DFT results

crystal  space group  theory  result
LaRuSc3Sn2Sr  P4mm, No. 99  r2SCAN  unit cell volume 430.4 Å³; number of atoms in the cell 16; volume per atom 26.90 Å³
Co2Ir3Pd3  P-3m1  r2SCAN  unit cell volume 110.3 Å³; number of formula units Z 1; volume per atom 13.79 Å³
HfZr2TiS8  Pm  rVV10  unit cell volume 265.8 Å³; number of atoms in the cell 12
ReTe2  Pa-3, No. 205  rev-vdW-DF2  unit cell volume 279.4 Å³; number of atoms in the cell 12; volume per atom 23.28 Å³
Au2Th  P6/mmm, No. 191  PBEsol  unit cell volume (3 atoms) 65.64 Å³
AuZr2  I4/mmm, No. 139  r2SCAN  unit cell volume (6 atoms) 126.8 Å³
GeHf2SiTe8  Pmmm, No. 47  r2SCAN  unit cell volume 374.8 Å³; number of atoms in the cell 12
RuO2  Pa-3  MACE-MPA-0 (machine-learned potential)  unit cell volume 120.3 Å³; number of formula units Z 4
Cs2Pd3Se4  Fmmm, No. 69  BEEF-vdW  unit cell volume 1132 Å³; number of atoms in the cell 36
Li4CuCl5  I4/m  r2SCAN+rVV10  unit cell volume (20 atoms) 326.6 Å³; volume per atom 16.33 Å³
AuCu2Sn  P4/mmm, No. 123  r2SCAN  unit cell volume 62.83 Å³; number of atoms in the cell 4
N8NaSi4Ta2  Pnnm, No. 58  r2SCAN  unit cell volume 333.9 Å³; number of atoms in the cell 30